Simulation summary

Calculations on Zn(NO$_3$)$_2$·2H$_2$O (P2$_1$/c) with r2SCAN+rVV10 yield a shear modulus of 18.6 GPa, a Young's modulus of 46.7 GPa, a Poisson ratio of 0.26, a density of 2.70 g/cm³, a hydrostatic bulk modulus of 31.6 GPa and a universal anisotropy index of 0.59.

Calculations on Y$_8$SiAs$_3$Te$_4$ (R-3m) with r2SCAN+rVV10 yield a shear modulus of 47.3 GPa, a Young's modulus of 117 GPa, a Poisson ratio of 0.23, a density of 5.72 g/cm³, a hydrostatic bulk modulus of 73.1 GPa and a universal anisotropy index of 0.86.